Computed values

HSE06@PBE predicts that hawleyite (CdS) has a computed bandgap of 2.03 eV. When CdS (F-43m) is measured, the band gap is 2.4 eV (sphalerite). DFT-PBEsol predicts that SnPbGe$_2$ in Pmn2$_1$ has a computed bandgap of 0.00 eV.